{"formula": "Sn2AlNaF8", "sg": "P-1, no. 2", "xc": "HSE06", "theoretical E_g^dir [eV]": 5.38, "theoretical E_g (with SOC) [eV]": 5.35, "theoretical minimum vertical band gap in the presence of SOC [eV]": 5.36}
{"formula": "C4H8CdCl2N8", "sg": "P21/c, no. 14", "xc": "HSE06", "theoretical E_g^dir [eV]": 5.44, "theoretical E_g (with SOC) [eV]": 5.26}